DFT results

AgLaCa₂F₈ in No. 139 by r2SCAN+D4 -> lowest zone-center optical phonon frequency (negative if imaginary) 94.25 1/cm, relative permittivity ε_r (electronic contribution, averaged over directions) 2.421, isotropically averaged refractive index n(λ → ∞) 1.556, birefringence (n_e − n_o) 0.003
AlBa₂SbSe₅ in No. 36 by r2SCAN+rVV10 -> highest phonon frequency ω_max 393 1/cm, highest long-wavelength LO phonon frequency ω_LO 393 1/cm, centroid of the phonon DOS 132 1/cm, Debye characteristic temperature from the first moment of the phonon spectrum 253 K, maximum phonon gap 49 1/cm, zero-point energy correction 24.5 meV atom⁻¹